Calculated properties

According to r2SCAN+rVV10, a (110)-oriented CABB double perovskite surface (terminated by a half layer of Br over Cs2AgBiBr2) has a surface energy σ of 0.26 J/m2. According to HSEsol, a (110)-oriented MoRu3Al2 surface in P4/mmm, no. 123 (4.2 Å thin film) (remark: doubtful: it includes the strain energy of another functional's geometry) has a surface energy σ of 2.87 J/m2. At the r2SCAN+rVV10 level, the (01-1) surface of P4O7S in P-1 shows a surface energy σ of 0.12 J/m2. At the r2SCAN meta-GGA level, a (001)-oriented bilayer calcium ruthenate surface in P2/c, no. 13 (terminated by O (out of CaO) over Ca (out of CaO), O, RuO, CaO, RuO, O, CaO, CaO and O) shows a surface energy σ of 1.44 J/m2. At the r2SCAN+rVV10 level, a (101)-oriented BaLaCuSe3 surface in Pnma, no. 62 shows a surface energy σ of 0.66 J/m2. According to r2SCAN meta-GGA, a (110)-oriented TaIrAs surface in Pnma, no. 62 has a surface energy σ of 0.83 J/m2. According to r2SCAN meta-GGA, a (100)-oriented KTaTeO6 surface in Imma, no. 74 has a surface energy σ of 1.15 J/m2. According to r2SCAN+U+rVV10, a (010)-oriented titanium tetrafluoride surface in P1, no. 1 has a surface energy σ of 0.26 J/m2. At the r2SCAN meta-GGA level, a (001)-oriented Mg5RhPd5Pb surface in P4/nmm, no. 129 shows a surface energy σ of 0.63 J/m2. According to r2SCAN+rVV10, a (010)-oriented C10H12Br10S8 surface in P-1, no. 2 (terminated by 2 H over S) has a surface energy σ of 0.15 J/m2. According to r2SCAN meta-GGA, a (10-3)-oriented Y4Hf5N10 surface in P2/m, no. 10 has a surface energy σ of 1.57 J/m2. According to r2SCAN meta-GGA, the (110) surface of Ni2ZnGe in Fm-3m (ending in Ni2ZnGe over Ni2ZnGe) has a surface energy σ of 1.15 J/m2. According to r2SCAN meta-GGA, a (210)-oriented LiPrSb surface in Pnma, no. 62 has a surface energy σ of 0.79 J/m2. At the r2SCAN+rVV10 level, the (312) surface of Tl4TiO4 in I-4 (remark: perhaps lowered by a distortion) shows a surface energy σ of 0.42 J/m2. According to r2SCAN meta-GGA, the (101) surface of Lu2BiO2 in I4/mmm (ending in half a plane of Bi over O) has a surface energy σ of 0.90 J/m2. According to HSE06 hybrid DFT, a (100)-oriented Pd2AuGa2 surface in P4/mbm, no. 127 (7.1 Å thin film) (remark: doubtful: it includes the strain energy of another functional's geometry) has a surface energy σ of 1.43 J/m2. At the DFT-LDA level, a (001)-oriented orthorhombic rhodium germanide surface (12.9 Å thin film) (remark: doubtful: it includes the strain energy of another functional's geometry) shows a surface energy σ of 1.91 J/m2. At the r2SCAN meta-GGA level, the (013) surface of K2ZnSiS4 in Fddd (remark: perhaps lowered by a distortion) shows a surface energy σ of 0.16 J/m2. At the r2SCAN+rVV10 level, a (331)-oriented double perovskite Cs2InSbCl6 surface (remark: perhaps lowered by a distortion) shows a surface energy σ of 0.19 J/m2. According to r2SCAN meta-GGA, a (211)-oriented Ni2Be6Si surface in I41/amd, no. 141 (non-spin-polarized) has a surface energy σ of 2.24 J/m2. At the r2SCAN+rVV10 level, a (111)-oriented OsAl3 surface in P42/mnm, no. 136 shows a surface energy σ of 1.93 J/m2. At the revTPSS level, a (010)-oriented RuAsSe surface in P21/c, no. 14 (9.1 Å thin film) (remark: doubtful: it includes the strain energy of another functional's geometry) shows a surface energy σ of 1.24 J/m2. According to r2SCAN meta-GGA, the (010) surface of Sr3Ga3N5 in P-1 (ending in N over Sr) has a surface energy σ of 1.16 J/m2. At the SevenNet-l3i5 (machine-learned potential) level, the (100) surface of BaMnP in P4/nmm (3.8 Å film) shows a surface energy σ of 0.65 J/m2. According to HSE06 hybrid DFT, the (10-10) surface of V5Cr in P63/mmc (12.8 Å film) (remark: doubtful: it includes the strain energy of another functional's geometry) has a surface energy σ of 2.89 J/m2. According to r2SCAN+rVV10, a (10-2)-oriented AcCuTe2 surface in P21/c, no. 14 has a surface energy σ of 0.53 J/m2. According to DFT (PBEsol), a (0001)-oriented TiNb4Te2S6 surface in P63/mmc, no. 194 has a surface energy σ of 0.77 J/m2. At the r2SCAN+rVV10 level, a (231)-oriented Pd3Te surface in I-4, no. 82 shows a surface energy σ of 1.08 J/m2. According to r2SCAN+U, a (100)-oriented CoAl4B2O10 surface in P21/c, no. 14 (terminated by a half layer of Co over O) has a surface energy σ of 2.04 J/m2. According to r2SCAN+rVV10, a (001)-oriented Rb4P21I surface in Cmcm, no. 63 (terminated by a half layer of Rb over 2 P) has a surface energy σ of 0.47 J/m2. At the r2SCAN+rVV10 level, a (10-10)-oriented SrIn12O19 surface in P63/mmc, no. 194 shows a surface energy σ of 1.54 J/m2. According to r2SCAN+rVV10, a (312)-oriented aluminum antimonide surface in Pa-3, no. 205 has a surface energy σ of 0.70 J/m2.